r²SCAN+U predicts that LiAg3Mn2O6 in C2/m has a conventional cell volume of 272.9 Å³, a number of formula units Z of 2 and a volume per atom of 11.37 Å³.